Within r2SCAN+rVV10, chalcopyrite CdSnSb2 is found to have a unit cell volume (Z = 4) of 550.4 Å³. In3Ga4Sb2As5 in R3m was studied in r²SCAN, where its unit cell volume (hexagonal axes, Z = 3) equals 1135 Å³ and its volume per atom equals 27.03 Å³. Within r²SCAN, PbCl2-type BaCl2 is found to have a volume of the unit cell (12 atoms) of 354.5 Å³. Within r2SCAN+rVV10, Tl3CrU3S8 in R-3m, rhombohedral is found to have a unit cell volume (hexagonal axes) of 1206 Å³ and a number of formula units Z of 3. Within r²SCAN, Ag2W2O7 in C2/m is found to have a unit-cell volume of 349.6 Å³ and a number of atoms in the cell of 22. LiTiIrSn in F-43m was studied in PET-OMAD-S (machine-learned potential), where its unit cell volume (Z = 4) equals 243.6 Å³ and its volume per atom equals 15.22 Å³. Within r²SCAN, GaRuO4 in I4_1md, tetragonal is found to have a unit cell volume (24 atoms) of 247.4 Å³. MgNiIn2 in Cmcm, orthorhombic was studied in r²SCAN, where its unit cell volume equals 306.2 Å³ and its number of atoms in the cell equals 16. C4H9NO4Se in Pc, monoclinic was studied in r2SCAN+D3(BJ), where its unit cell volume (Z = 2) equals 367.4 Å³ and its volume per atom equals 9.669 Å³. SrMn2N2 in P-3m1, trigonal was studied in r2SCAN+rVV10, where its cell volume (5 atoms) equals 68.30 Å³. Within PET-OMat-S (machine-learned potential), FeNi9Zn2 in P4/mmm, tetragonal is found to have a cell volume of 134.6 Å³ and a number of atoms in the cell of 12. Within GGA-PBEsol, rock salt VN in Fm-3m, cubic is found to have a unit cell volume of 67.72 Å³, a number of formula units Z of 4 and a volume per atom of 8.464 Å³. beta-SnS was studied in r2SCAN+rVV10, where its conventional cell volume (Z = 4) equals 191.4 Å³. Within GGA-PBE, Cu2MgSiO4 in P-3m1, trigonal is found to have a unit-cell volume (8 atoms) of 88.32 Å³. Ca2SF2 in P-3m1 was studied in r²SCAN, where its unit cell volume (5 atoms) equals 86.31 Å³ and its volume per atom equals 17.26 Å³. Cs2ZnH4 in Pnma, orthorhombic was studied in r²SCAN, where its volume of the conventional unit cell equals 598.1 Å³ and its number of formula units Z equals 4. Within r2SCAN+U, Rb2CuCl4·2H2O in P4_2/mnm, tetragonal is found to have a cell volume of 465.1 Å³ and a number of formula units Z of 2. NaEuO2 in R-3m, rhombohedral was studied in r2SCAN+rVV10, where its unit cell volume (hexagonal axes) equals 171.4 Å³ and its number of formula units Z equals 3. Within r²SCAN, MgCrF6 in P312 is found to have a cell volume V of 89.19 Å³, a number of formula units Z of 1 and a volume per atom of 11.15 Å³. Mn2ReCdGe2 in Cccm, orthorhombic was studied in r2SCAN+rVV10, where its cell volume V (24 atoms) equals 422.5 Å³. Within DFT-LDA, half-Heusler TaFeSb in F-43m is found to have a unit cell volume (Z = 4) of 200.5 Å³. Hf3O5 in P2_1/m, monoclinic was studied in r²SCAN, where its cell volume (Z = 4) equals 391.7 Å³. Within GGA-PBEsol, Sc3B5N8 in Cm, monoclinic is found to have a cell volume of 298.4 Å³ and a number of atoms in the cell of 32. Within r²SCAN, La2Zn17 in R-3m, rhombohedral is found to have a conventional cell volume (hexagonal axes) of 929.7 Å³ and a number of atoms in the cell of 57.